EAM (force field) gives Cu₈Pd [I4/mmm] a volume of the conventional unit cell (18 atoms) of 219.5 Å³ and a volume per atom of 12.19 Å³. vdW-DF-cx predicts that MgCl₂ [P6̄2m] has a conventional cell volume of 195.8 Å³ and a number of atoms in the cell of 9.